Simulation summary

## CsSnTe2 (I4/mcm)
r2SCAN+rVV10 results
magnetic moment per atom: 0.00 μ_B/atom

## Na4ThW4O16 (I41/a)
r²SCAN results
hydrostatic pressure coefficient of the energy gap: 10.9 meV/GPa
calculated hydrostatic deformation potential of the gap (dE_g/dlnV): -0.50 eV
calculated direct band gap deformation potential ∂Eg,dir/∂ln V: -0.72 eV
hydrostatic bulk modulus: 45.6 GPa

## Bi2SbGaS6 (R3m), external pressure of 6 GPa
HSE06+D3(BJ) results
remark: doubtful: the gap is so narrow that the bands may be inverted
mh* (harmonic average over directions): 0.203 m_0

## Na2IrH7 (C2/c)
r2SCAN+rVV10 results
first-neighbor distance r(Ir–H): 1.59 Å
first-neighbor distance r(Na–H): 2.25 Å

## Cu2HgGeTe2Se2 (C2)
r2SCAN+rVV10 results
real part ε1 of the complex permittivity for 633 nm light: 7.4
imaginary dielectric function ε2(633 nm): 7.6

## HgB12H12 (C2/c)
r²SCAN results
density of states effective mass of holes: 3.2 m_0
effective valence band density of states (300 K): 1.4e+20 per cm³
splitting of the top two valence bands: 0.00 eV

## AgSiF5 (C2/c)
r²SCAN results
total (electronic + ionic) dielectric constant: 5.7

## Y3PtGa3Sn2 (P-62m)
r²SCAN results
wavelength at the reflectance minimum: 400 nm
dip reflectivity R_dip: 50 %

## NiAuSn4 (P4/mmm)
PET-OMat-S (machine-learned potential) results
bulk elastic modulus: 68 GPa

## (001)-oriented SrAg2 surface (Imma), terminated by Sr over 2 Ag
r²SCAN results
E_vac − EF: 2.41 eV

## MnFe3Te4 (Cm)
r²SCAN results
G-modulus: 15.4 GPa
Young's modulus E: 38.8 GPa
Poisson's coefficient ν: 0.26
density: 5.62 g/cc
hydrostatic bulk modulus: 27.0 GPa
AU: 0.18

## Sr2Ag4Zn5 (Fmmm)
r²SCAN results
lightness (L*): 85
a* coordinate in CIELAB color space: 0.00
CIELAB yellow-blue coordinate b*: 3
metric chroma C*ab: 3

## Cu2MnCl4 (Cmmm)
r2SCAN+U results
a-axis electron effective mass: 0.33 m_0
me* along b: 0.36 m_0
electron m* (∥ c): 0.39 m_0

## amorphous Al67Ta26Si7 oxide
HSE06 results
remark: a learned potential made the glass
calculated band gap including tail states: 4.941 eV

## IrSi3As2 (P1)
r²SCAN results
enthalpy of formation: -0.30 eV/atom

## (101)-oriented Ag9Cu surface (P4/mmm), 11.3 Å thick
HSE06 results
electronic DOS in a window of about ±0.2 eV centered on the Fermi energy: 0.241 states/eV per atom